1. SrPdCuGa₂ (space group I4̄m2): r2SCAN meta-GGA states at the Fermi level per eV per atom of its element (Sr 4d) 0.35, states at the Fermi level per eV per atom of its element (Pd 4d) 0.22, states at the Fermi level per eV per atom of its element (Cu 3d) 0.11, states at the Fermi level per eV per atom of its element (Ga 4s) 0.063, states at the Fermi level per eV per atom of its element (Ga 4p) 0.49
2. tetragonal Ba₂YCu₃O₆, at 600 K: r2SCAN meta-GGA median speed (heat carriers along the worst direction) 1.8 km/s, median lifetime (heat carriers along the worst direction) 9.7 ps
3. MnHg₂Ga₄Sn₂ (space group P2/m): r2SCAN meta-GGA largest atomic moment 3.31 μB, magnetisation 0.00 T, size of the spin polarisation at Fermi level 0.00 %, lead of parallel spins over the best other order -24.4 meV per magnetic atom
4. SrCaAuSb (space group F-43m), +1.5% uniaxial strain along [100], other dimensions held: DFT (PBEsol) lowest optical phonon at the zone centre (negative if imaginary) 38.72 cm⁻¹
5. PbPdF₄ (space group I4/mcm): HSE06 hybrid DFT calculated least direct gap 3.34 eV
6. Ca₂In (space group P6₃/mmc): r2SCAN meta-GGA field gradient Vzz (In) 9.87 ×10²¹ V/m², field gradient's asymmetry (In) 0.00, quadrupole coupling size (In) 184 MHz, highest NQR line (In) 30.7 MHz
7. MgGa₂SiN₄ (space group I4̄2m), holes: HSE06+SOC highest power factor over relaxation time (300 K) 30 ×10¹⁰ W/(m K² s), highest power factor over relaxation time (600 K) 68 ×10¹⁰ W/(m K² s), highest power factor over relaxation time (900 K) 82 ×10¹⁰ W/(m K² s)
8. Cs₈(N₃)₇(OH) (space group Pmm2): r2SCAN meta-GGA calculated band gap 3.80 eV
9. Am₂SnS₅ (space group Pbam): r2SCAN meta-GGA net moment 1.50 μB/atom
10. YbFe₂Ge₂ (space group I4/mmm): r2SCAN meta-GGA unscreened plasma energy of free electrons 3.72 eV, lowest plasmon 16.83 eV, sunlight absorbed by an opaque piece 47 %, daylight through a 10 nm film 33 %, width of hyperbolic range 0.00 eV, mean interband ε2 from 800 to 2500 nm 30
11. cubic struvite analogue CsMgAsO₄·6H₂O: r2SCAN meta-GGA energy above hull 0.0 meV/atom, cohesive energy 3.84 eV/atom, density 2.55 g/cm³; vs experiment: density 2.54 g/cm³ (291.35 K)
12. ZrTiN2 (space group P4/mmm): HSE06 hybrid DFT calculated band gap 0.00 eV
13. Zr₃W (space group Immm): PET-OMat-S (machine-learned potential) volume 21.1 Å³/atom
14. TiCuSn (space group P6₃mc): r2SCAN+rVV10 width of the hyperbolic range of photon energy 0.00 eV, chroma C* 4, lightness L* 71, redness a* 3, yellowness b* -2, least plasma energy over polarisations 1.38 eV
15. Ir₇Sn₄B₃ (space group P6₃/m): r2SCAN meta-GGA reflectance (450 nm) 43 %, reflectance (550 nm) 47 %, reflectance (633 nm) 48 %, reflectance (650 nm) 50 %
16. L12 CrPd3 (space group Pm-3m): r2SCAN meta-GGA plasma frequency 4.79 eV, rms Fermi velocity 3.19 ×10⁵ m/s, resistivity times mean free path 7.82 ×10⁻¹⁶ Ω m²
17. Ta₃Mn₂ (space group I4/mmm): r2SCAN meta-GGA net moment 0.00 μB/atom
18. La₂AsN (space group P2/c): r2SCAN+rVV10 bulk modulus 54 GPa
19. KSrF3 (space group Pmmn): r2SCAN meta-GGA volume 18.0 Å³/atom
20. NH₄Rb₄Mn₂Cl₉ (space group I4̄m2): r2SCAN+rVV10 largest atomic moment 4.34 μB, magnetisation 0.00 T, lead of parallel spins over the best other order -73 meV per magnetic atom
21. BiNiIO₆ (space group P3̄1c): HSE06 hybrid DFT calculated least direct gap 3.20 eV, calculated band gap with spin-orbit coupling 2.83 eV
22. SrLaAgSe₂S (space group Cmcm): r2SCAN and r2SCAN+rVV10 static permittivity 15.1
23. ordered Hg₀.₄Mg₀.₆S₀.₈Se₀.₂ (space group R3m): WC (remark: doubtful: it includes the strain energy of another functional's geometry) energy of formation -0.92 eV/atom
24. Cs₂HgSnCl₆ (space group Fm3̄m): HSE06 hybrid DFT calculated least direct gap 2.10 eV, calculated band gap with spin-orbit coupling 1.16 eV, calculated least direct gap with spin-orbit coupling 2.09 eV
25. C₇H₇N₃O₃ (space group Pmn2₁): r2SCAN+rVV10 electrons per atom (filled shells, N 2p) 2.6, band centre from the valence band top (filled shells, N 2p) -5.39 eV
26. CdMn2O4 (space group I41/amd): r2SCAN+U mean Bader basin volume (Cd) 16.4 Å³, mean Bader basin volume (Mn) 8.3 Å³, mean Bader basin volume (O) 12.8 Å³
27. Sc3MgN (space group Pm-3m): r2SCAN meta-GGA volume 18.4 Å³/atom
28. Sr₂Si₅N₈ (space group Pmn2₁), negative charge carriers (e⁻): r2SCAN+SOC Seebeck coefficient at 600 K (doping 1e+18 per cm³) -704 μV/K, Seebeck coefficient at 600 K (doping 1e+19 per cm³) -506 μV/K, Seebeck coefficient at 600 K (doping 1e+20 per cm³) -310 μV/K, Seebeck coefficient at 600 K (doping 1e+21 per cm³) -128 μV/K
29. InVO₄ (space group I4₁/amd): B3LYP+SOC calculated band gap 4.40 eV
30. AgMg₂GaS₄ (space group I4̄2m), hydrogen at an interstitial site: HSE06 hybrid DFT transition level above valence band (+1/-1) 2.22 eV, transition level below conduction band (+1/-1) 1.05 eV
31. ZnSn2Sb2 (space group Imma): r2SCAN+rVV10 shear modulus 25 GPa, Young's modulus 64 GPa
32. Cd(NH₃)₂F₂ (space group C2/m): r2SCAN+rVV10 distance to the next valence band 1.22 eV